DFT results

Ag3Au3Ge10P12 (No. 5) by r²SCAN+rVV10 => net magnetic moment 0.00 μB/formula unit
Cu(CO)(HF)(BF4) (No. 11) by r²SCAN+U+rVV10 => net magnetic moment 0.00 μB/formula unit
Eu3InO (No. 221) by r²SCAN+rVV10 => net magnetic moment 21.36 μB/formula unit
tungsten diboride (No. 166) by r²SCAN => net magnetic moment 0.00 μB/formula unit
LiBa16Ag7Sc8O32 (No. 139) by r²SCAN => net magnetic moment 0.00 μB/formula unit
NaDySe2 (No. 166) by PBEsol+SOC (remark: other calculations of this phase find no net moment) => net magnetic moment 4.91 μB/formula unit
CrMn2Ir (No. 225) by WC (remark: doubtful; another spin order may be lower) => net magnetic moment 4.90 μB/formula unit
CaY3CuAu3Si4 (No. 63) by r²SCAN => net magnetic moment 0.00 μB/formula unit
TaVO5 (No. 85) by r²SCAN => net magnetic moment 0.00 μB/formula unit
LiNbOCl4 (No. 5) by r²SCAN+D4 => net magnetic moment 0.00 μB/formula unit
YMnSe3 (No. 194) by GGA-PBEsol (remark: another spin order may be lower) => net magnetic moment 4.00 μB/formula unit
Ba3ScInSb4 (No. 9) by r²SCAN => net magnetic moment 0.00 μB/formula unit
Mn3P (Cmcm) by r²SCAN+rVV10 (remark: not the ground state) => net magnetic moment 8.70 μB/formula unit
BaZn(CO3)2 (R-3c) by GGA-PBE => net magnetic moment 0.00 μB/formula unit
HoPt2Ge2 (I4/mmm) by GGA-PBE (remark: 4f moments left out) => net magnetic moment 0.00 μB/formula unit
K3Mn2CoP3 (No. 59) by r²SCAN => net magnetic moment 2.40 μB/formula unit